Computed values

Within DFT (r2SCAN), UPt2Al2 (Cmme) is found to have a unit-cell volume of 372.4 Å³ and a number of atoms in the cell of 20.
Within DFT (r2SCAN), CdBa (Pm-3m, no. 221) is found to have a unit-cell volume of 76.14 Å³ and a number of atoms in the cell of 2.